Computed values

Formula  Symmetry  Functional  Self-trapped electron level depth [eV]  Electron self-trapping energy [eV]
rhombohedral Ba3SeO6  No. 148  r²SCAN  2.24  0.84